DFT results

Formula & Space group & Functional & Colour CIELAB (L*) & Colour CIELAB (a*) & Colour CIELAB (b*) & Colour CIELAB (C*) \\
\hline
telluronevskite (Bi₃TeSe₂) & - & r²SCAN+rVV10 & 81 & -1 & -7 & 7 \\
SnPt₄Sc₅ & P4/mmm & DFT-r2SCAN & 76 & 4 & 15 & 16 \\